GeH4 [I4/mmm] | r2SCAN+D4 | volume of the conventional unit cell (Z = 2) 91.60 Å³ | volume per atom 9.160 Å³
Mg3Zn3Se5Te [P3m1] | PBEsol | volume of the unit cell 302.1 Å³ | number of formula units Z 1
CsAg2OCl [P4/mmm] | LDA | conventional cell volume (Z = 1) 107.4 Å³ | volume per atom 21.47 Å³
Mg3Ir4Sn [I4/mmm] | r2SCAN | unit-cell volume (16 atoms) 242.4 Å³ | volume per atom 15.15 Å³
La2CoTiO6 [P4/mmm] | MACE-MPA-0 (machine-learned potential) | cell volume (10 atoms) 122.7 Å³ | volume per atom 12.27 Å³
Y4PuSe5 [Immm] | r2SCAN | conventional cell volume 485.0 Å³ | number of formula units Z 2
cubic perovskite CaHfO3 [Pm-3m] | CHGNet 0.3.0 (machine-learned potential) | conventional cell volume 69.03 Å³ | number of atoms in the cell 5
scheelite strontium tungstate [I4_1/a] | BEEF-vdW | unit cell volume 372.5 Å³ | number of formula units Z 4 | volume per atom 15.52 Å³
ZnHfCl6 [P-31c] | r2SCAN+rVV10 | cell volume 392.8 Å³ | number of atoms in the cell 16
Ti2Cd [Fmmm] | r2SCAN | cell volume 218.0 Å³ | number of atoms in the cell 12
double perovskite Ba2CdWO6 [Fm-3m] | PBEsol | cell volume V 578.9 Å³ | number of formula units Z 4
Y3GaAlN5 [I4mm] | PET-OMat-S (machine-learned potential) | unit cell volume (20 atoms) 264.1 Å³
NaPd3 [Pm-3m] | r2SCAN | volume of the unit cell (Z = 1) 62.52 Å³
Sr4CoHfO8 [Cmmm] | r2SCAN+U | unit cell volume (28 atoms) 384.2 Å³ | volume per atom 13.72 Å³
LaAlS3 [R-3c] | B3LYP | unit-cell volume (hexagonal axes, Z = 6) 635.8 Å³
Pd2Ag2Al [I4/mmm] | r2SCAN+SOC | unit cell volume (10 atoms) 155.0 Å³ | volume per atom 15.50 Å³